First-principles data

[r2SCAN with HSE06 band edges] cubic AlAs, Al_As center, in the growth that favours it most: formation energy with Fermi level at valence band top (charge +2) = 2.19 eV, formation energy with Fermi level at valence band top (charge +1) = 2.38 eV, formation energy with Fermi level at valence band top (charge 0) = 3.10 eV, formation energy with Fermi level at valence band top (charge -1) = 4.17 eV, formation energy with Fermi level at valence band top (charge -2) = 6.00 eV
[HSE06] B21O24N5 in C2: computed least direct gap = 6.47 eV, density = 1.14 g/cm³, energy above competing phases = 27 meV/atom
[r2SCAN+rVV10] LiTl2MgCl5 in Cmc21, #36: formation energy = -1.74 eV/atom
[r2SCAN+SOC] Mg3CdTe4 in P-43m, holes: highest power factor over relaxation time (300 K) = 7.9 ×10¹⁰ W/(m K² s), highest power factor over relaxation time (600 K) = 24 ×10¹⁰ W/(m K² s), highest power factor over relaxation time (900 K) = 42 ×10¹⁰ W/(m K² s)
[r2SCAN] interface between crystalline TaVN2 and a-Al2O3, with 4.5 interfacial O atoms per nm² (remark: a learned potential made the glass): work function of the parted electrode = 5.725 eV
[r2SCAN] La2PdGa3 in Fmmm, #69: absorption of a small sphere in water (400 to 700 nm) = 20 μm²/μm³, absorption of a small sphere in water (700 to 1350 nm) = 7.7 μm²/μm³
[SevenNet-l3i5 (machine-learned potential)] K2SnHfTe2Se2 in P2/m, #10: formation energy = -0.96 eV/atom
[r2SCAN+U] CdUF6 in Fm-3m, #225: field gradient Vzz (Cd) = -0.26 ×10²¹ V/m², field gradient's asymmetry (Cd) = 0.00, field gradient Vzz (F) = 6.66 ×10²¹ V/m², field gradient's asymmetry (F) = 0.07
[r2SCAN+rVV10] (001) Ag2Ga2SeS3 surface in C2, #5: surface energy = 0.56 J/m2
[PBEsol] Na2Li2SnO4 in C2/m, #12, +3% uniaxial strain along [100], other dimensions held (remark: without LO-TO splitting): highest zone-center phonon frequency = 582 cm-1
[r2SCAN with HSE06 band edges] Rb2Cd(SeO3)2 in R-3m, #166, v_Cd center, in the growth that favours it most (remark: further charges may be stable): formation energy with Fermi level at valence band top (charge +3) = 2.80 eV, formation energy with Fermi level at valence band top (charge +2) = 2.81 eV, formation energy with Fermi level at valence band top (charge +1) = 3.22 eV, formation energy with Fermi level at valence band top (charge 0) = 3.86 eV, formation energy with Fermi level at valence band top (charge -1) = 4.01 eV, formation energy with Fermi level at valence band top (charge -2) = 6.04 eV
[r2SCAN] krauskopfite (BaSi2O4(OH)2·2H2O): energy above hull = 0.0 meV/atom, cohesive energy = 4.88 eV/atom, density = 3.11 g/cm³; vs experiment: density 3.1 g/cm³ (krauskopfite, calculated from X-ray cell)